In2ZnSeS3 [No. 10], free carriers (electrons) by r2SCAN + SOC => Seebeck coefficient at 300 K and a carrier concentration of 1e+18 cm⁻³ -282 μV K⁻¹, Seebeck coefficient at 300 K and a carrier concentration of 1e+19 cm⁻³ -116 μV K⁻¹, Seebeck coefficient at 300 K and a carrier concentration of 1e+20 cm⁻³ -70 μV K⁻¹, Seebeck coefficient at 300 K and a carrier concentration of 1e+21 cm⁻³ -41 μV K⁻¹
chalcopyrite-type BeSiP2, holes by HSE06 + SOC => Seebeck coefficient at 300 K and a carrier concentration of 1e+18 cm⁻³ 538 μV K⁻¹, Seebeck coefficient at 300 K and a carrier concentration of 1e+19 cm⁻³ 342 μV K⁻¹, Seebeck coefficient at 300 K and a carrier concentration of 1e+20 cm⁻³ 166 μV K⁻¹, Seebeck coefficient at 300 K and a carrier concentration of 1e+21 cm⁻³ 46 μV K⁻¹